DFT results

According to r²SCAN, V3MoCu4Al4 (space group I4mm) has a volume of the unit cell (24 atoms) of 323.0 Å³.
At the r²SCAN level, GdHSe (space group P-6m2) shows a unit cell volume (3 atoms) of 51.60 Å³ and a volume per atom of 17.20 Å³.
At the SevenNet-0 (machine-learned potential) level, Co2PdNi2 (space group C2/m) shows a unit cell volume of 118.7 Å³, a number of atoms in the cell of 10 and a volume per atom of 11.87 Å³.
According to r²SCAN, LiInRh4O8 (space group F-43m) has a volume of the conventional unit cell of 646.8 Å³ and a number of atoms in the cell of 56.
According to r²SCAN, Y3AlAs4 (space group R3m) has a volume of the conventional unit cell (hexagonal axes, Z = 3) of 740.5 Å³ and a volume per atom of 30.85 Å³.
According to PET-OMAD-S (machine-learned potential), Ba2CuZn4Ge3 (space group P-4m2) has a unit cell volume (10 atoms) of 204.7 Å³.
According to HSE, V6NO (space group R-3) has a volume of the conventional unit cell (hexagonal axes, Z = 3) of 264.3 Å³ and a volume per atom of 11.01 Å³.
According to PET-OMat-S (machine-learned potential), Nb5Mn4Ru (space group P4/mmm) has a volume of the conventional unit cell (10 atoms) of 148.1 Å³ and a volume per atom of 14.81 Å³.
At the DFT-LDA level, PbZnSeTe (space group P3m1) shows a conventional cell volume (Z = 1) of 121.7 Å³.
At the r²SCAN level, TiRh2Ga (space group I4/mmm) shows a unit cell volume (Z = 2) of 112.2 Å³.
At the r²SCAN level, NiSbTe (space group Pmn21) shows a volume of the unit cell (6 atoms) of 132.2 Å³.
According to PET-MAD-S 1.6 (machine-learned potential), Hf4GeSi (space group I422) has a unit cell volume of 226.2 Å³ and a number of formula units Z of 2.
At the r²SCAN level, Pb5STe4 (space group R-3m) shows a volume of the unit cell (hexagonal axes) of 992.3 Å³ and a number of formula units Z of 3.
According to r²SCAN+D3(BJ), MgZn3Te4 (space group R3m) has a volume of the conventional unit cell (hexagonal axes) of 702.6 Å³, a number of formula units Z of 3 and a volume per atom of 29.28 Å³.
According to r²SCAN+SOC, InGa3PSb3 (space group P3m1) has a cell volume V (8 atoms) of 225.3 Å³.
At the SevenNet-l3i5+D3(BJ) (machine-learned potential) level, W2SSe3 (space group P3m1) shows a cell volume of 115.6 Å³ and a number of formula units Z of 1.
At the GGA-PBE level, ordered InP0.5As0.5 (space group Pmn21) shows a cell volume of 222.5 Å³, a number of atoms in the cell of 8 and a volume per atom of 27.82 Å³.
At the GGA-PBEsol level, In2GaAlAs4 (space group Pm) shows a unit cell volume (8 atoms) of 202.7 Å³ and a volume per atom of 25.33 Å³.
According to r²SCAN+D4, P3H5F10 (space group P1) has a volume of the conventional unit cell of 224.5 Å³, a number of formula units Z of 1 and a volume per atom of 12.47 Å³.
At the r²SCAN level, Sc4AsP2 (space group R-3m) shows a unit cell volume (hexagonal axes, 21 atoms) of 436.8 Å³.
According to GGA-PBEsol, Mo3TiV2C6 (space group P3m1) has a conventional cell volume of 115.6 Å³ and a number of atoms in the cell of 12.
At the AM05 level, Ca2SiO4 (space group Pbam) shows a unit cell volume (Z = 2) of 154.9 Å³.
At the r²SCAN level, cementite-type Cr3C shows a unit cell volume (16 atoms) of 155.8 Å³ and a volume per atom of 9.740 Å³.
At the r²SCAN level, thallium lead triiodide (space group Cmcm) shows a unit-cell volume of 844.8 Å³ and a number of atoms in the cell of 20.
At the SevenNet-0 (machine-learned potential) level, Co4GeBi (space group P-6m2) shows a unit-cell volume (Z = 1) of 82.07 Å³ and a volume per atom of 13.68 Å³.
According to r²SCAN, molybdenum mononitride (space group Cmc21) has a unit cell volume (32 atoms) of 322.2 Å³.
At the r²SCAN level, CaTi5O11 (space group Pnma) shows a unit-cell volume of 807.2 Å³ and a number of formula units Z of 4.
At the r²SCAN+rVV10 level, KNaZn2H2Te2 (space group P21/m) shows a unit-cell volume of 387.5 Å³ and a number of atoms in the cell of 16.
According to r²SCAN+rVV10, Ba3PdO4 (space group Pmmm) has a volume of the conventional unit cell (8 atoms) of 145.7 Å³.
According to GGA-PBEsol, Zr2AlN (space group R-3m) has a cell volume V (hexagonal axes) of 193.1 Å³ and a number of formula units Z of 3.
According to GGA-PBEsol, Zr4AgAu3Zn8 (space group Imm2) has a conventional cell volume of 529.2 Å³ and a number of atoms in the cell of 32.
At the vdW-DF3-opt2 level, krypton (space group P63/mmc) shows a volume of the conventional unit cell of 88.21 Å³ and a number of atoms in the cell of 2.